We ran r2SCAN meta-GGA on CrV<sub>2</sub>W (Immm) and found that its reflectance (450 nm) is 58 %, its reflectance (550 nm) is 57 %, its reflectance (633 nm) is 57 % and its reflectance (650 nm) is 58 %. When electrons as charge carriers in K<sub>5</sub>Te<sub>3</sub> (I4/m) is calculated with r²SCAN with spin–orbit coupling (remark: The undoped crystal's own electrons and holes change the coefficient by 10 μV/K or more up to 10¹⁸ per cm³ at 300 K, up to 10¹⁹ at 600 K and up to 10²⁰ at 900 K, and the second set's often at heavier doping and lower temperature too. Those values hang on the gap, and on giving electrons and holes the same relaxation time. r2SCAN usually makes a gap too narrow. HSE06 gives these bands a gap of 0.75 eV), the Seebeck coefficient at 300 K (doping 1e+18 per cm³) is -530 μV/K, the Seebeck coefficient at 300 K (doping 1e+19 per cm³) is -355 μV/K and the Seebeck coefficient at 300 K (doping 1e+20 per cm³) is -147 μV/K. When calcium scandium oxide (Cmcm) is calculated with r²SCAN with spin–orbit coupling, the valence spin splitting is 0.00 meV, the valence spin splitting coefficient α is 0.00 eV Å, the conduction spin splitting is 0.00 meV and the conduction spin splitting coefficient α is 0.00 eV Å. We ran r2SCAN meta-GGA on Y4Ge7 (C2221) and found that its electrons per atom (filled shells, Y 4d) is 2.2, its band centre from the Fermi level (filled shells, Y 4d) is -2.70 eV, its electrons per atom (filled shells, Ge 4s) is 1.4, its band centre from the Fermi level (filled shells, Ge 4s) is -8.86 eV, its electrons per atom (filled shells, Ge 4p) is 2.8 and its band centre from the Fermi level (filled shells, Ge 4p) is -3.42 eV. We ran HSE06 hybrid DFT on BaNiB2O5 (P1) and found that its calculated least direct gap is 4.36 eV. When Ta3Au2 (I4/mmm) is calculated with r2SCAN meta-GGA, the bulk modulus is 211 GPa. We ran r2SCAN meta-GGA on Ta2Pd9Te (P4/mmm) and found that its reflectance (450 nm) is 55 %, its reflectance (550 nm) is 59 %, its reflectance (633 nm) is 58 % and its reflectance (650 nm) is 59 %. When SSe<sub>2</sub>TeZn<sub>4</sub> (R3m) is calculated with DFT (PBEsol), the density of states within about 0.2 eV of the Fermi level is 0.195 states/eV per atom. We ran r2SCAN meta-GGA on Al<sub>5</sub>Zn<sub>7</sub> (C2/m) and found that its elastic constant (C11) is 130 GPa, its elastic constant (C12) is 50.1 GPa, its elastic constant (C13) is 58.2 GPa, its elastic constant (C22) is 131 GPa, its elastic constant (C23) is 69.8 GPa and its elastic constant (C33) is 87.8 GPa. When chalcopyrite CuAlS2 (I-42d) is calculated with a model fitted to full electron-phonon transport (PBEsol, on bands fitted to HSE06's, with spin-orbit coupling), the best power factor with holes, as a mean over directions, by a model fitted to full matrix elements is 9.5 μW/(cm K²). We ran r2SCAN meta-GGA on Y3Fe4Ge4 (C2/m) and found that its plasma frequency is 1.46 eV, its rms Fermi velocity is 1.77 ×10⁵ m/s, its resistivity times mean free path is 46.1 ×10⁻¹⁶ Ω m², its lowest plasma frequency is 1.15 eV, its highest plasma frequency is 1.70 eV and its resistivity times mean free path along best axis is 38.8 ×10⁻¹⁶ Ω m². We ran r2SCAN meta-GGA on double perovskite Ba<sub>2</sub>IrLuO<sub>6</sub> and found that its reflectance (450 nm) is 22 %, its reflectance (550 nm) is 21 %, its reflectance (633 nm) is 18 % and its reflectance (650 nm) is 17 %. We ran r²SCAN+rVV10 on AgBr<sub>4</sub>Np (P2/m) and found that its magnetisation is 0.25 T. We ran PET-OMat-S (machine-learned potential) on HgTe<sub>3</sub>Zn<sub>2</sub> (P3m1) and found that its lowest optical phonon at the zone centre (negative if imaginary) is 25.28 cm⁻¹. When CaIrSi<sub>2</sub>Zn (I-4m2) is calculated with r2SCAN meta-GGA, the wavelength (dip in reflectance) is 510 nm and the reflectance (dip in reflectance) is 38 %. We ran r²SCAN+rVV10 on (C12H14N2)Br2 (P-1) and found that its electrons per atom (filled shells, C 2p) is 2.7, its band centre from the valence band top (filled shells, C 2p) is -5.48 eV, its electrons per atom (filled shells, H 1s) is 0.7, its band centre from the valence band top (filled shells, H 1s) is -6.10 eV, its electrons per atom (filled shells, N 2p) is 2.5 and its band centre from the valence band top (filled shells, N 2p) is -6.10 eV.